1. tetragonal ZnWO$_{4}$ (space group I4$_{1}$/a): HSE conventional cell volume (Z = 4) 280.5 Å³
2. Sc2Ti2Ir3 (space group C2/m): PET-MAD-S 1.6 (machine-learned potential) unit cell volume 245.3 Å³, number of atoms in the cell 14, volume per atom 17.52 Å³
3. orthorhombic NbTa$_{2}$W$_{3}$ (space group Cmm2): HISS+SOC unit cell volume 201.6 Å³, number of formula units Z 2
4. tetragonal HfAlSe (space group P4/nmm): HISS unit cell volume (6 atoms) 114.8 Å³
5. orthorhombic TaWO$_{4}$ (space group Cmmm): GGA-PBEsol cell volume V (Z = 2) 136.3 Å³
6. SiO2 (space group P6422): non-SCC DFTB (tight binding) unit cell volume 117.2 Å³, number of atoms in the cell 9
7. rhombohedral Rh$_{2}$O$_{3}$ (space group R$\bar{3}$c): r²SCAN unit cell volume (hexagonal axes) 317.4 Å³, number of formula units Z 6, volume per atom 10.58 Å³
8. orthorhombic Cd$_{3}$Zn$_{2}$Se$_{4}$Te (space group Imm2): PBE0-1/3 unit-cell volume (20 atoms) 546.2 Å³
9. tetragonal Ca$_{4}$RuRh$_{2}$H$_{12}$ (space group I4/mmm): r²SCAN volume of the conventional unit cell 380.0 Å³, number of formula units Z 2, volume per atom 10.00 Å³
10. Mg3Ir2RhIn3 (space group P-62m): GGA-PBEsol unit-cell volume 157.3 Å³, number of atoms in the cell 9, volume per atom 17.48 Å³
11. ZrO2 (space group Pca21): DFT-LDA (remark: doubtful) volume of the conventional unit cell (12 atoms) 132.1 Å³
12. Pt2GeSi (space group Pmn21): GGA-PBEsol unit-cell volume 124.2 Å³, number of formula units Z 2
13. triclinic In$_{4}$Ga$_{3}$Te$_{6}$Se (space group P$\bar{1}$): r2SCAN+D3(BJ)-ATM unit cell volume 377.4 Å³, number of atoms in the cell 14, volume per atom 26.96 Å³
14. CrTaO4 (space group Cmmm): MACE-MPA-0 (machine-learned potential) volume of the conventional unit cell 135.2 Å³, number of formula units Z 2
15. MgSn (space group P-6m2): rMS-RPBEl unit-cell volume 48.90 Å³, number of atoms in the cell 2
16. monoclinic Si$_{4}$Se$_{5}$S (space group C2/m): GGA-PBEsol cell volume 397.2 Å³, number of formula units Z 2
17. NiIn2 (space group P4/mmm): r²SCAN unit cell volume 58.47 Å³, number of atoms in the cell 3
18. SrCuScF6 (space group P-1): r²SCAN cell volume V (Z = 4) 437.4 Å³
19. tetragonal Li$_{2}$SiAs$_{2}$ (space group P$\bar{4}$m2): r²SCAN unit cell volume (5 atoms) 91.90 Å³, volume per atom 18.38 Å³
20. monoclinic Bi$_{2}$Te$_{2}$O$_{5}$(TeO$_{3}$)$_{2}$ (space group P2$_{1}$/c): r²SCAN volume of the conventional unit cell 1064 Å³, number of atoms in the cell 68
21. monoclinic CrCo$_{5}$ (space group C2/m): GGA-PBEsol (remark: doubtful) cell volume V (Z = 2) 123.7 Å³, volume per atom 10.31 Å³
22. orthorhombic SnSi$_{4}$C$_{3}$Ge$_{2}$ (space group Imm2): r2SCAN+rVV10 unit cell volume (20 atoms) 319.6 Å³
23. orthorhombic Mg$_{2}$Fe$_{2}$Se$_{5}$ (space group Pca2$_{1}$): r2SCAN+rVV10 cell volume V (72 atoms) 1382 Å³, volume per atom 19.19 Å³
24. cubic CsKSn$_{2}$F$_{6}$ (space group Fm$\bar{3}$m): r²SCAN unit cell volume 830.8 Å³, number of formula units Z 4